At the r²SCAN level, ZrOS (space group P213) shows a Cv (T = 50 K) of 7.5 J/(mol K), a Cv (T = 100 K) of 26.4 J/(mol K), a Cv (T = 200 K) of 51.0 J/(mol K), a Cv (T = 298 K) of 61.5 J/(mol K), a Cv (T = 600 K) of 71.1 J/(mol K) and a Cv (T = 1000 K) of 73.5 J/(mol K).
At the r²SCAN level, magnesium palladium oxide (Mg2Pd3O8) (space group C2/m) shows a vibrational entropy S_vib at T = 50 K of 9 J/(mol K), a vibrational entropy S_vib at T = 100 K of 38 J/(mol K), a vibrational entropy S_vib at T = 200 K of 120 J/(mol K), a vibrational entropy S_vib at T = 298 K of 202 J/(mol K), a vibrational entropy S_vib at T = 600 K of 390 J/(mol K) and a vibrational entropy S_vib at T = 1000 K of 546 J/(mol K).
At the r²SCAN level, co-substituted Ni3Ga7 (Fe on 2/6 Ni sites, Bi on 7/14 Ga sites) (remark: it fails the test of stability) shows a relative volume of formation of -11.8 %, a formation energy of 0.0859 eV/atom and a decomposition energy (compound minus competing phases) of 0.32 eV/atom.
When Nb0.5Ta0.5 (alloy, Im-3m) is measured, the Sommerfeld coefficient is 6.53 mJ/(mol K²). According to PBEsol+DMFT, TaNb (space group Cmmm) has an electronic heat capacity coefficient of 6.750 mJ/(mol K²).
According to r²SCAN, the Cu-Au-Al compound CuAu6Al (space group Cmmm) has an energy above the ground-state hull of 48 meV per atom, a crystal binding energy relative to isolated atoms of 3.61 eV atom⁻¹, a total DOS at the Fermi energy of 0.27 per eV per atom, a Sommerfeld constant without mass enhancement of 5.04 mJ/(mol K²), a density ρ of 15.97 g/cm^3 and an energy of formation including the spin-orbit interaction of -0.114 eV atom⁻¹.
According to r²SCAN, Hf4O (space group Fdd2) has an energy above the ground-state hull of 11 meV per atom, a crystal binding energy relative to isolated atoms of 6.83 eV atom⁻¹, a total DOS at the Fermi energy of 0.42 per eV per atom, a Sommerfeld constant without mass enhancement of 4.90 mJ/(mol K²), a density ρ of 13.28 g/cm^3 and an energy of formation including the spin-orbit interaction of -1.173 eV atom⁻¹.
At the r²SCAN level, vanadium nickel arsenide (VNi12As3) (space group P4/mmm) shows an energy above the ground-state hull of 63 meV per atom, a crystal binding energy relative to isolated atoms of 4.46 eV atom⁻¹, a total DOS at the Fermi energy of 0.70 per eV per atom, a Sommerfeld constant without mass enhancement of 26.4 mJ/(mol K²) and a density ρ of 9.10 g/cm^3.
At the PBEsol+DMFT level, a freestanding sheet of nickel tantalum selenide (NiTa2Se6) (space group C2/m) (1-layer) shows an electronic heat capacity coefficient of 4.383 mJ/(mol K²).